Simulation summary

Formula & Method & Remark & Result \\
\hline
rock salt-structured vanadium carbide (001)/calcium (111) interface & r2SCAN+rVV10 & - & work of separation (WoS) 1.89 J/m2; adhesion energy Wad (capped at twice the metal's surface energy) 1.12 J/m2; contact angle 0 deg; interface distance d_int 2.27 Å \\
Fm-3m sodium fluoride (100)/Fm-3m calcium fluoride (111) & r2SCAN+rVV10 & - & work of interfacial separation 0.492 J/m2; shortest nearest-neighbor distance across the interface 2.23 Å; dipole potential step across the interface -1.09 eV \\
P6_3/mmc Ti2GaN (0001)/Ia-3 holmium oxide (100) & r2SCAN+rVV10 & this method failed a lab check: work of separation & work of interfacial separation 1.91 J/m2 \\
Cr(110) on WC-ended W2C(110) (ζ-Fe2N structure) & r2SCAN+rVV10 & - & work of separation (WoS) 4.35 J/m2; adhesion energy Wad (capped at twice the metal's surface energy) 4.35 J/m2; interface distance d_int 1.47 Å \\
Fd-3m zinc aluminate (110)/P4_2/mnm tin dioxide (100) & r2SCAN+rVV10 & - & work of interfacial separation 2.06 J/m2; shortest nearest-neighbor distance across the interface 1.78 Å; dipole potential step across the interface 0.0469 eV \\
N-terminated ε-Fe2N-structured ditantalum nitride (0001)/yttrium (0001) interface & r2SCAN+rVV10 & this method failed its lab check & work of separation (WoS) 3.58 J/m2; adhesion energy Wad (capped at twice the metal's surface energy) 2.42 J/m2; contact angle 0 deg \\
Fm-3m vanadium nitride (100)/Fm-3m thorium mononitride (100) & r2SCAN+rVV10 & - & work of interfacial separation 1.92 J/m2; shortest nearest-neighbor distance across the interface 2.51 Å; contact potential 1.42 eV \\
Ia-3 silver hexafluoroantimonate (110)/P-4m2 InGaP2 (112) [zincblende (110)] & r2SCAN+rVV10 & - & work of interfacial separation 0.524 J/m2; shortest nearest-neighbor distance across the interface 2.16 Å; dipole potential step across the interface 1.31 eV \\